VS$_2$ [#166] (+1.6% biaxial strain in the (0001) plane, other dimensions held) was studied in rVV10, where its minimum optical phonon frequency ω$_{min}$ at the Γ point (imaginary modes negative) equals 151.9 cm-1. Y6Ni2Cu [Immm] was studied in PBEsol, where its bulk elastic modulus equals 62 GPa. BaNiO₃ [P6₃mc] (-1.5% uniaxial strain along [11-20]) was studied in HSE06+BSE, where its lowest optically allowed excitonic transition energy equals 2.836 eV. Within r2SCAN, YbZnPb [#186] is found to have a CIE 1976 lightness of 83, a CIE 1976 a* coordinate of -7, a b* coordinate in CIELAB colour space of -2 and a C* (CIELAB color) of 7. In the lab, TaON (P21/c) shows a band gap of 2.5 eV (approximate value). β-TaON was studied in GW (G₀W₀@r²SCAN), where its theoretical bandgap energy equals 3.04 eV. Within r²SCAN+rVV10, NaAuCl$_6$ [#12] is found to have a volume of 28.7 Å³ per atom. Sc$_3$Pd$_4$Zn [#166] was studied in r2SCAN, where its EFG V$_{zz}$ (Zn) equals -0.30 ×10²¹ V/m², its η$_Q$(Zn) equals 0.00, its Zn quadrupolar coupling constant C$_Q$ (absolute value) equals 0.877 MHz and its highest Zn NQR frequency equals 0.263 MHz. Within r2SCAN, La$_6$Gd$_2$O$_{11}$ [#194] is found to have an energy lowering from the most stable collinear to a spiral spin structure of 5.5 meV per magnetic atom, a magnitude of the spin-spiral wave vector q of 615 ° per nm, a pitch length of the magnetic spiral of 6 Å and a canting angle from collinear alignment of the spin spiral's closest spins that rotate relative to each other of 60 deg. Interstitial K diffusion in hexagonal BN (q=+1) was studied in HSE06 (remark: this method missed its lab check), where its barrier height for (0 0 1) in-plane migration equals 0.19 eV. Within r2SCAN, Ti$_4$Nb$_2$In$_2$C [#139] is found to have a volume of 16.6 Å³ per atom. epsilon-HfH$_2$ [#139] was studied in PBEsol + spin-orbit coupling, where its ω$_p$ equals 3.5 eV, its rms Fermi velocity √⟨v_F²⟩ equals 0.53 ×10⁶ m/s, its logarithmic average phonon frequency ω$_{log}$ equals 17 meV, its root-mean-square phonon energy ħω_2 weighted by electron–phonon coupling equals 64 meV, its product λ⟨ω²⟩ of electron-phonon coupling strength and mean-square phonon energy equals 770 meV² and its λ-weighted median phonon energy equals 13 meV. Ni5Pd [Pmmn] was studied in r²SCAN + spin-orbit coupling, where its spin magnetisation equals 0.71 T. ThCr2Si2-type BaNi$_2$As$_2$ was studied in r2SCAN, where its one-dimensional rms displacement of Ba atoms at 298 K equals 0.103 Å, its one-dimensional rms displacement of Ni atoms at 298 K equals 0.118 Å and its one-dimensional rms displacement of As atoms at 298 K equals 0.108 Å. inverse perovskite LiBaH$_3$ was studied in r2SCAN, where its one-dimensional rms displacement of Li atoms at 298 K equals 0.117 Å, its one-dimensional rms displacement of Ba atoms at 298 K equals 0.090 Å and its one-dimensional rms displacement of H atoms at 298 K equals 0.161 Å. ordered GaSe$_{0.25}$S$_{0.75}$ [#65] was studied in PET-OMAD-S (machine-learned potential), where its Voigt–Reuss–Hill shear modulus equals 25.47 GPa, its E$_{VRH}$ equals 68.01 GPa, its ν$_H$ equals 0.335, its isotropic aggregate V$_P$ equals 4.454 km/s, its S-wave velocity of the polycrystalline material equals 2.219 km/s and its Debye temperature derived from elastic moduli equals 281.7 K. Within r²SCAN+rVV10, I4/mmm Sr$_2$ZnN$_2$(001) with an Amm2 BaTiO$_3$(100) overlayer is found to have a work of separation (WoS) of 3.64 J/m2 and a minimum interfacial distance of 1.90 Å. Within r2SCAN, La$_2$Zn$_5$Si [#63] is found to have a shortest Zn–Si bond length of 2.47 Å, a shortest Zn–Zn bond length of 2.52 Å and a shortest La–Zn bond length of 3.12 Å. Within r²SCAN+rVV10, CaYbPBr [R3m] is found to have an EFG V$_{zz}$ (Br) of -2.02 ×10²¹ V/m², a η$_Q$(Br) of 0.00, a Br quadrupolar coupling constant C$_Q$ (absolute value) of 15.1 MHz and a highest Br NQR frequency of 7.53 MHz. Within HSE06 + spin-orbit coupling, Hf$_3$Ir$_5$B$_2$ [#127] is found to have an undoped electrical conductivity over relaxation time at 300 K of 530 ×10¹⁸ per Ω m s, an undoped electrical conductivity over relaxation time at 600 K of 530 ×10¹⁸ per Ω m s and an undoped electrical conductivity over relaxation time at 900 K of 520 ×10¹⁸ per Ω m s. Within r²SCAN + spin-orbit coupling, TbCuPb [P63mc] (remark: The undoped crystal's own electrons and holes change the coefficient by 10 μV/K or more up to 10²⁰ per cm³ at 300 K, up to 10²⁰ at 600 K and up to 10²¹ at 900 K, and the second set's often at heavier doping and lower temperature too. Those values, of which some even have their sign reversed, hang on the overlap, and on giving electrons and holes the same relaxation time. r2SCAN can close a real gap. In the DFT code and without spin-orbit coupling, HSE06 gives these bands no gap) is found to have a Seebeck coefficient S$_a$ of the undoped material at 300 K of -15 μV/K, a Seebeck coefficient S$_a$ of the undoped material at 600 K of -26 μV/K, a Seebeck coefficient S$_a$ of the undoped material at 900 K of -32 μV/K, an intrinsic Seebeck coefficient along the c axis at 300 K of -22 μV/K, an intrinsic Seebeck coefficient along the c axis at 600 K of -39 μV/K and an intrinsic Seebeck coefficient along the c axis at 900 K of -46 μV/K. Cu$_7$O$_4$(AsO$_4$)F$_4$ [#43] was studied in r2SCAN (remark: the magnetic order is undecided), where its maximum magnetic moment on an individual atom equals 0.91 μB, its net magnetization equals 0.00 T and its energy of the lowest non-ferromagnetic order relative to the ferromagnetic state equals -40 meV per magnetic atom. Within r2SCAN, CoPd$_2$Sn$_4$ [#166] (remark: metallic, and in good metals electrons carry most of the heat) is found to have a B/G ratio of 2.85, a longitudinal elastic wave velocity (v$_l$) of 3.98 km/s, a transverse acoustic velocity of 1.95 km/s, a mean sound velocity v$_m$ of 2.19 km/s, a characteristic Debye temperature Θ of 239 K and a glass limit of κ$_{lat}$ of 0.59 W/m·K. Within r2SCAN, YbYS$_3$ [#63] is found to have an effective mass of electrons of 6.10 m_e. MgIrZn2 [I4/mmm] was studied in r2SCAN, where its DOS near E$_F$ (about ±0.2 eV) equals 0.333 states/eV per atom, its average band velocity magnitude at E$_F$ equals 7.236 10⁵ m/s, its intraband plasma frequency ω$_p$ (isotropic average) equals 5.967 eV, its ab-plane unscreened plasma frequency equals 6.067 eV, its ħω_p,c equals 5.761 eV and its ρ × λ (directional average) equals 10.89 10⁻¹⁶ Ω m².